First-principles data

When SnGaInCa (Pmmm, No. 47) is calculated with r2SCAN, the Sn-5p N(E_F) per eV per Sn atom is 0.39.